According to an optimally tuned hybrid (PBE-based), cuprite (red copper oxide) has a tuned amount of Fock exchange in the short range of 26.7 % and a quadratic spread of the Wannier function used to tune the functional of 0.80 Å².